Computed values

V (space group Im-3m, cubic) by MACE-MPA-0 (machine-learned potential) → cell volume 26.45 Å³, number of atoms in the cell 2
NbGa (space group P2_1/m, monoclinic) by hybrid DFT (HSE06) → unit cell volume (4 atoms) 65.57 Å³